Calculated properties

ScTiGaAl5 [P4/mmm] was studied in r2SCAN meta-GGA, where its unit cell volume (Z = 1) equals 129.4 Å³.
Pd2B [Pnnm] was studied in r2SCAN meta-GGA, where its unit cell volume equals 76.08 Å³ and its number of atoms in the cell equals 6.
NO2 [P6_3mc] was studied in r²SCAN+D4, where its unit cell volume (12 atoms) equals 154.8 Å³.
PbMgS2 [R3m] was studied in rev-vdW-DF2, where its unit cell volume (hexagonal axes) equals 337.8 Å³ and its number of atoms in the cell equals 12.
Within r2SCAN meta-GGA, Ti3MoN4 [C2/m] is found to have a unit cell volume of 154.5 Å³, a number of formula units Z of 2 and a volume per atom of 9.655 Å³.
Within r²SCAN+rVV10, Ag4TiTe4 [Ama2] is found to have a unit cell volume of 897.8 Å³ and a number of formula units Z of 4.
Within r²SCAN+rVV10, RbGaHfBr6 [P-31c] is found to have a unit cell volume (Z = 2) of 656.1 Å³.
Within PET-OMat-S (machine-learned potential), MnNi5Al4 [P4/mmm] is found to have a unit cell volume (10 atoms) of 120.6 Å³.
Within r2SCAN meta-GGA, Zr2Fe3Ni [R-3m] is found to have a unit cell volume (hexagonal axes, 18 atoms) of 261.2 Å³.
Within GGA-PBE, B2 HfRu [Pm-3m] is found to have a unit cell volume of 33.97 Å³ and a number of atoms in the cell of 2.
wurtzite CdTe [P63mc] was studied in r2SCAN meta-GGA, where its unit cell volume equals 140.2 Å³ and its number of atoms in the cell equals 4.
LiPbPuCl6 [P-31c] was studied in r²SCAN+U, where its unit cell volume equals 503.8 Å³ and its number of atoms in the cell equals 18.
Within r²SCAN+rVV10, HfS2Br2 [C2/m] is found to have a unit cell volume of 517.6 Å³ and a number of formula units Z of 4.
NiAl2 [P-3m1] was studied in DFT-LDA, where its unit cell volume equals 38.78 Å³ and its number of atoms in the cell equals 3.
Within DFT-LDA, ScZrF6 [Fm-3m] is found to have a unit cell volume (Z = 4) of 531.0 Å³.
Within r²SCAN+D3(BJ), HfSnS4 [P-3m1] is found to have a unit cell volume of 135.4 Å³ and a number of formula units Z of 1.
LaCo4Ge6 [I-42m] was studied in r2SCAN meta-GGA, where its unit cell volume equals 342.3 Å³, its number of formula units Z equals 2 and its volume per atom equals 15.56 Å³.
β-Bi2O3 was studied in r²SCAN+rVV10, where its unit cell volume equals 334.6 Å³ and its number of atoms in the cell equals 20.
CuInOS [Pmm2] was studied in MACE-MPA-0 (machine-learned potential), where its unit cell volume (Z = 1) equals 71.10 Å³ and its volume per atom equals 17.77 Å³.
Within r2SCAN meta-GGA, MnFe4 [R-3m] is found to have a unit cell volume (hexagonal axes, Z = 3) of 189.1 Å³.
Au2HgSiSSe3 [Cm] was studied in r2SCAN meta-GGA, where its unit cell volume (16 atoms) equals 404.4 Å³.
Within r²SCAN+U, ZrV2O5 [Cc] is found to have a unit cell volume of 1739 Å³, a number of atoms in the cell of 160 and a volume per atom of 10.87 Å³.
Within r²SCAN+rVV10, InGaAl3As5 [P1] is found to have a unit cell volume of 236.2 Å³ and a number of formula units Z of 1.
Within MACE-MPA-0+D3(BJ) (machine-learned potential), zircon-type BTaO4 is found to have a unit cell volume (24 atoms) of 213.8 Å³ and a volume per atom of 8.907 Å³.